Simulation summary

When a neutral O-site vacancy in cubic NbO3Sr (oxygen-rich environment) is calculated with r2SCAN, the E_form is 6.42 eV.

We ran PBEsol on MgCu4P2 (P42/mnm) (remark: doubtful) and found that its density of states within about 0.4 eV of the Fermi energy is 0.146 states/eV per atom.

When Co on the Ge site in kesterite CZGS (I-4, tetragonal) (sublattice concentration 1/5) is calculated with vdW-DF2, the net spin magnetic moment per cell is 0.998 Bohr magnetons and the max. atomic spin moment ms is 1.372 Bohr magnetons.

We ran PBEsol on Al4NbRhTi2 (Pmmm, orthorhombic) and found that its lowest zone-center optical phonon frequency (negative if imaginary) is 101.2 cm-1.

We ran r2SCAN with HSE06 band edges on La on the Sr site in SrGa2O4 (strontium gallate) (P2_1, monoclinic) (Wyckoff 2a (0.2, 0, 0.04), at the chemical potential limit that most favors the defect) and found that its formation energy (EF = Eg/2) is -0.83 eV.

We ran r2SCAN+rVV10 on C11H13BrN2O2 (P2_1, monoclinic) and found that its CBM effective mass is 2.20 m₀.

We ran r2SCAN with spin–orbit coupling on Cu4LaRh2 (I4/mmm, tetragonal) and found that its magnetic anisotropy constant K is -4.90 MJ/m³, its magnetocrystalline energy is -1.6 meV per magnetic atom and its net spin magnetization is 0.14 T.

When Y2LuAuZn2 (P-3m1) is calculated with PBEsol, the lowest zone-center optical phonon frequency (negative if imaginary) is 45.70 cm-1.

We ran r2SCAN on AgMg2Sn (P2_1/m, monoclinic) and found that its unscreened Drude plasma energy is 5.32 eV, its minimum unscreened ħω_p over polarizations is 3.77 eV, its lowest plasmon energy ħω_pl is 11.73 eV, its plasmonic FOM (−Re ε/Im ε) at 633 nm is 0.24, its solar absorptance at zero transmittance is 33 % and its luminous transmittance T_lum for a 10 nm thin film is 18 %.

We ran HSE06 on Au on the Al site in amorphous Al–O (40 at.% Al and 60 at.% O) (remark: this method missed its lab check; a learned potential made the glass; only 3 of 6 sites gave a value) and found that its spread (1σ) across sites of the vertical defect level above Ev for charge +1 to 0 is 0.31 eV.

We ran HISS on La on the Zr site in ZrS (zirconium monosulfide) (P4/nmm, tetragonal) (sublattice concentration 1/16) and found that its density of states within about 0.4 eV of the Fermi energy is 0.446 states/eV per atom.

When Au2Mg3PtY3 (P-62m, hexagonal) is calculated with r2SCAN, the electronic density of states N(EF) with SO coupling is 0.82 per eV per atom.

When C49 hafnium disilicide (under 16 GPa) is calculated with r2SCAN, the lowest zone-center optical phonon frequency (negative if imaginary) is 139.1 cm-1.

When In2Tl2Al3P7 (R3m) is calculated with SevenNet-0 (machine-learned potential), the E_form is -0.24 eV per atom.

We ran HSE06+D3 on YScH2ClI3 (P3m1) and found that its volume is 23.8 Å³/atom.

When Yb on ZnTe(110) is calculated with r2SCAN with HSE06 band edges (remark: this method failed a lab check: a barrier's change between two contacts on one III–V crystal; this method failed a lab check: a barrier's change between two nitrides or other such compounds on Si or Ge), the n-SBH is 0.43 eV and the p-SBH is 1.53 eV.

When BaLaMgNbO6 (F-43m, cubic) is calculated with r2SCAN shifted to the HSE06 gap, the direct absorption onset at α = 10 μm⁻¹ is 5.12 eV, the linear absorption coefficient (direct transitions, 589 nm) is 0.00 per μm and the ideal solar cell efficiency for a 0.5 μm thick absorber with direct absorption only is 0.0 %.

We ran r2SCAN+rVV10 on CaMg2Br6 (C2/m) and found that its effective hole mass 18° away from the [10−1] direction is 0.57 m₀, its b-axis hole mass mh,b is 3.9 m₀ and its effective hole mass 23° away from the [101] direction is 4.2 m₀.

We ran r2SCAN on InLi6N3 (C2/m, monoclinic) and found that its volume is 9.7 Å³/atom.

We ran PBEsol on zinc-blende beryllium sulphide (F-43m, cubic) and found that its E_form is -1.11 eV per atom. Experiment gives it a formation enthalpy of -234 kJ/mol (298 K).

We ran HSE06 on Sr2NF (strontium nitride fluoride) (R3m, rhombohedral) and found that its theoretical band-gap energy is 2.45 eV.

We ran HSE06 on In5P2As3 (Cm) and found that its E_form is -0.35 eV per atom.

When Al2CS (I-42d, tetragonal) is calculated with the study of doping limits (r2SCAN, against HSE06's band edges), the n-type doping limit (E_CBM − EF) is -0.78 eV, the p-type doping limit above the VBM is 1.16 eV and the lesser of the p-type doping limit above EV and the n-type doping limit below EC is -0.78 eV.

When Ca5Ga2Al (I4/mcm) is calculated with r2SCAN, the elastic stiffness C11 is 49.4 GPa, the elastic stiffness C12 is 27.9 GPa, the elastic stiffness C13 is 23.2 GPa, the elastic stiffness C33 is 46.5 GPa, the elastic stiffness C44 is 26.0 GPa and the elastic stiffness C66 is 34.1 GPa.

When neutral antisite Mg on the Ni sublattice (site 2 of 2) in CuMg5Ni2O8 (P4/mmm, tetragonal) (32 atoms/cell) is calculated with r2SCAN (remark: doubtful), the mean radial shift ⟨Δr⟩ of the defect's first neighbours (negative if inward) is -0.008 Å and the maximum change in position of a host atom is 0.016 Å.

When Sc5Te3 (P6_3/mcm, hexagonal) is calculated with r2SCAN, the magnetic moment per atom is 0.00 μ_B/atom.

We ran r2SCAN on CeRh6Si4 (P-6m2, hexagonal) and found that its Drude plasma frequency is 2.58 eV, its Fermi velocity vF (rms) is 3.25 ×10⁵ m/s, its electrical resistivity times electron MFP is 25.5 ×10⁻¹⁶ Ω m², its smallest intraband plasma frequency is 2.53 eV, its ωp,max is 2.61 eV and its product of bulk resistivity and mean free path (ρ0λ) along the optimal axis is 25.3 ×10⁻¹⁶ Ω m².

We ran r2SCAN on CaS8V4 (F-43m, cubic) and found that its magnetic moment per atom is 0.46 μ_B/atom.

We ran r2SCAN+rVV10 on SiTe2 (silicon ditelluride) (P2_1/c, monoclinic) and found that its bulk modulus B is 14 GPa.

When FeGa (R-3m) (at 600 K) is calculated with r2SCAN (remark: metallic, and in good metals electrons carry most of the heat; the lattice part leaves out scattering by electrons, so may be too high), the lattice component of thermal conductivity (κl) is 1.5 W/m·K, the phonon thermal conductivity of the isotopically pure crystal is 1.5 W/m·K, the phonon thermal conductivity κph in grains of size 100 nm is 1.3 W/m·K, the phonon thermal diffusivity is 0.47 mm²/s, the volumetric specific heat at constant volume is 3.07 MJ/(m³ K) and the heat-capacity-weighted anharmonic phonon linewidth as a percentage of frequency is 4.5.

When C20H22N2O10 (P-1, triclinic) is calculated with r2SCAN with spin–orbit coupling, the r2SCAN-calculated gap including spin-orbit effects is 2.16 eV.

We ran r2SCAN on AsBiHg4Sr (R-3m, rhombohedral) (superlattice with 2/2 periodicity) and found that its crystal density is 9.949 g cm⁻³, its mean nearest-neighbor separation is 3.024 Å, its lattice parameter a is 5.158 Å, its lattice constant c is 51.02 Å, its mean As–neighbor distance (11 nearest neighbors) is 3.229 Å and its mean Bi–neighbor distance (11 nearest neighbors) is 3.399 Å.